Computed values

We ran DFT-r2SCAN on NpAc2O6 [#58] and found that its abs(m_spin) on Np (SOC) is 0.92 Bohr magnetons and its total spin magnetic moment with spin-orbit coupling is 0.95 μB per formula unit.